Computed values

formula & space group & method & result \\
\hline
AgBiSbS4 & Imma & r2SCAN+rVV10 & plasma frequency 1.94 eV; rms Fermi velocity 2.92 ×10⁵ m/s; resistivity times mean free path 40.1 ×10⁻¹⁶ Ω m²; lowest plasma frequency 1.78 eV; highest plasma frequency 2.07 eV; resistivity times mean free path along best axis 37.2 ×10⁻¹⁶ Ω m² \\
Sr$_{16}$V$_{8}$O$_{31}$ & P1 & r2SCAN+U & elastic constant (C45) -0.2 GPa; elastic constant (C46) -6.1 GPa; elastic constant (C56) -1.8 GPa \\
Sc2FeAl4Ge2 & I4/mmm & r²SCAN & energy of formation -0.53 eV per atom \\
hexagonal Mg(10$\bar{1}$0)/monoclinic Zn$_{3}$Mo$_{2}$O$_{9}$(001) & - & r2SCAN+rVV10 & shortest distance across 1.90 Å; interface dipole -0.623 eV \\
TlCrGeS3 & P21/m & r²SCAN & mean electron mass 0.64 electron masses \\
CsCl-type LaIn & Pm-3m & r²SCAN & superconducting temperature at other mu star (0.10) 0.00 K; superconducting temperature at other mu star (0.16) 0.00 K \\
PtGeF$_{6}$ & C2/m & r2SCAN+rVV10 & nearest neighbours (Ge–F) 1.72 Å; nearest neighbours (Pt–F) 2.00 Å \\
RhPdPtCu & P4mm & r²SCAN & volume 14.0 Å³ per atom \\